According to PBEsol, CoTi2O4 in Fd-3m (remark: doubtful) has a unit cell volume of 588.6 Å³, a number of formula units Z of 8 and a volume per atom of 10.51 Å³.